Computed values

* UNa2TeO7 (space group #40): r2SCAN root mean square displacement (RMSD) of Te along the crystallographic a axis at 298 K 0.053 Å, Te rms displacement from equilibrium along b, ⟨u_b²⟩^(1/2), at 298 K 0.059 Å, root mean square atomic displacement (Te, ∥ c, 298 K) 0.071 Å, root mean square displacement (RMSD) of O along the crystallographic a axis at 298 K 0.094 Å, O rms displacement from equilibrium along b, ⟨u_b²⟩^(1/2), at 298 K 0.101 Å, root mean square atomic displacement (O, ∥ c, 298 K) 0.106 Å
* C2H3CdCl2N3S (space group P21/c): r²SCAN+rVV10 Pugh's ductility index (B/G) 2.34, longitudinal acoustic velocity 3.40 km s⁻¹, shear wave velocity 1.77 km s⁻¹, average sound speed v_avg 1.98 km s⁻¹, Debye temperature 243 K, κ_min 0.66 W/m·K
* PtZnPb2O6 (space group R3), on the lattice of PtNiPb2O6: PBEsol N(E) within ~0.2 eV of EF 0.431 states/eV per atom
* NpCuCsS3 (space group #63): r²SCAN+rVV10 vib. free energy (50 K) 30 meV/atom, vib. free energy (100 K) 25 meV/atom, vib. free energy (200 K) 4 meV/atom, vib. free energy (298 K) -28 meV/atom, vib. free energy (600 K) -168 meV/atom, vib. free energy (1000 K) -414 meV/atom
* SrCa15 (space group P4/mmm): r2SCAN elastic tensor component C11 21.9 GPa, elastic tensor component C12 15.0 GPa, elastic tensor component C13 15.3 GPa, elastic tensor component C33 21.7 GPa, elastic tensor component C44 16.3 GPa, elastic tensor component C66 16.4 GPa
* AlIr2W, slab model of the (110) surface, ~10 Å thick, outermost Al replaced by Ag: optPBE-vdW work function Φ 5.17 eV
* BiIn6 (space group #148): r2SCAN In 5s PDOS at EF (states/eV/In atom) 0.12, In 5p PDOS at EF (states/eV/In atom) 0.30, Bi 6s PDOS at EF (states/eV/Bi atom) 0.057, Bi 6p PDOS at EF (states/eV/Bi atom) 0.64
* GaPtMn2 (space group #123): r2SCAN worst-axis ρ0λ 24.5 ×10⁻¹⁶ Ω m²
* Sr3Mg2In9 (space group C2/m): rev-vdW-DF2 N(E) within ~0.4 eV of EF 0.396 states/eV per atom
* Bi4Cu3La3 (space group #220), O-on-Bi substitution, optimal growth conditions for forming the defect: r²SCAN+rVV10 with HSE06 band edges E_f(q = +1, EF = E_VBM) 3.82 eV, E_f(q = 0, EF = E_VBM) 3.90 eV, E_f(q = -1, EF = E_VBM) 4.52 eV, E_f(q = -2, EF = E_VBM) 5.24 eV, E_f(q = -3, EF = E_VBM) 6.25 eV
* ScYSe3 (space group #146), at T = 300 K: r²SCAN+rVV10 heat-carrier mean free path (median) 55 nm, median heat-carrier speed 2.4 km s⁻¹, median relaxation time τ of the heat carriers 20 ps
* BiLa3O4Se3 (space group #38): r2SCAN Fröhlich α (electrons) 1.95, conduction-band polaron binding energy 59 meV, polaronic electron mass 0.51 m_e, Fröhlich coupling constant α for holes 2.85, stabilisation energy of the hole polaron 83 meV, hole-polaron mass m_pol 2.3 m_e
* Mg3CoCl8 (space group R-3m), at 600 K: r²SCAN+U+rVV10 lattice thermal conductivity along the a axis 3.3 W/m·K, κL along b 3.3 W/m·K, κph ∥ c 0.67 W/m·K
* AuMgLaP2 (space group #156): r²SCAN with spin–orbit coupling (remark: The undoped crystal's own electrons and holes change the coefficient by 10 μV/K or more up to 10¹⁸ per cm³ at 600 K and up to 10¹⁹ at 900 K, and the second set's often at heavier doping and lower temperature too. Those values hang on the gap, and on giving electrons and holes the same relaxation time. r2SCAN usually makes a gap too narrow. HSE06 gives these bands a gap of 0.81 eV) ni at 300 K 4.5e+14 per cm³, ni at 600 K 3.2e+17 per cm³, ni at 900 K 3.9e+18 per cm³
* La2NHTe (space group #119): r2SCAN root-mean-square displacement of La along one axis at 298 K 0.080 Å, root-mean-square displacement of N along one axis at 298 K 0.089 Å, root-mean-square displacement of H along one axis at 298 K 0.148 Å, root-mean-square displacement of Te along one axis at 298 K 0.097 Å
* Ir2Rh2Fe (space group #71): r2SCAN Vzz(Fe) 1.81 ×10²¹ V/m², Vzz(Rh) 1.72 ×10²¹ V/m², asymmetry parameter of the electric field gradient at Rh 0.52
* Zn4MgLa3 (space group #166): r2SCAN E_f -0.29 eV per atom
* P63/mmc Dy(0001) on Fddd TiSi2(010), fit 2: r²SCAN+rVV10 interfacial work of separation 2.93 J/m^2, minimum interfacial distance 2.73 Å, work function of Dy minus that of TiSi2 -1.05 eV
* InBiBa2S5 (space group #36): r²SCAN with spin–orbit coupling σa/τ (undoped, 900 K) 0.00055 ×10¹⁸ per Ω m s, undoped conductivity σ along lattice vector b divided by scattering time τ at 900 K 5.7e-05 ×10¹⁸ per Ω m s, c-axis electrical conductivity per relaxation time σ/τ of the undoped material at 900 K 0.00016 ×10¹⁸ per Ω m s
* Tl2NaRbCl4 (space group #10): r²SCAN+rVV10 E_f -1.66 eV per atom
* AgFe2GaTe4 (space group C2): PBEsol+DMFT largest persistent d-electron local moment in the paramagnet 2.741 μB, largest instantaneous d-shell moment m_inst 2.874 μB
* CuNbF6 (space group Fm-3m): PBE0 theoretical minimum direct band gap 3.082 eV
* WFeRu2 (space group P4/mmm): r2SCAN maximum local spin magnetic moment μ_spin within a sphere 2.67 μB
* AlTi (space group #141): r2SCAN Vzz(Ti) -4.15 ×10²¹ V/m², asymmetry parameter of the electric field gradient at Ti 0.00, magnitude of CQ(Ti) 24.8 MHz, max. NQR freq. (Ti) 5.31 MHz, Vzz(Al) 1.83 ×10²¹ V/m², asymmetry parameter of the electric field gradient at Al 0.00
* NiTi2 (space group #140), (101)-oriented surface, thickness t = 13.2 Å: r2SCAN theoretical Eg 0.00 eV
* BeMgO2 (space group #33), N-on-O substitution, Wyckoff position 4a (0.11, 0.15, 0.43): r²SCAN with HSE06 band edges zero-phonon energy for electron capture at a centre of charge 0 3.70 eV, relaxation energy for electron capture in charge state 0 1.44 eV, mean energy of the phonons coupled to electron capture by a center of charge 0 83 meV, lower limit on the Huang–Rhys factor for electron capture by a center of charge 0 17.3, emission peak energy for radiative electron capture in charge state 0 2.26 eV
* a-Si37Te40Se23 (at.%): r²SCAN+rVV10 (remark: a learned potential made the glass; its conductivities tend to be high) Cahill-Pohl minimum thermal conductivity at 300 K 0.27 W/m·K, high-temperature minimum thermal conductivity (Cahill model) 0.27 W/m·K, longitudinal elastic wave speed 2.44 km s⁻¹, vT 1.34 km s⁻¹
* Pt2La3B2N3 (space group #139): r2SCAN bulk modulus B 167 GPa
* amorphous Y43Si41Al16 oxide: a learned potential density ρ 3.732 g/cm3, total atomic number density 74.737 atoms/nm³, cation coordination number (average) 5.190
* KTe2 (space group #44): r²SCAN+rVV10 E_f -0.67 eV per atom
* Fe2Mg3La4 (space group #10): r2SCAN average Bader volume of La 29.5 Å3, average Bader volume of Mg 26.6 Å3, average Bader volume of Fe 26.9 Å3
* Am2(CO3)2(C2O4)·2H2O (space group Amm2): r2SCAN spontaneous magnetization 0.46 T